GGA-PBEsol predicts that Mg2Zn3Se5 (space group R3m) has a unit cell volume (hexagonal axes) of 714.2 Å³, a number of formula units Z of 3 and a volume per atom of 23.81 Å³.
r²SCAN predicts that Ba2SrTeO6 (space group R-3) has a unit-cell volume (hexagonal axes, 30 atoms) of 476.1 Å³.
GGA-PBEsol predicts that orthorhombic strontium stannate (space group Pnma) has a unit cell volume (20 atoms) of 264.6 Å³ and a volume per atom of 13.23 Å³.
r²SCAN gives Ca2BeN2 (space group I4/mmm) a unit cell volume of 144.5 Å³, a number of formula units Z of 2 and a volume per atom of 14.45 Å³.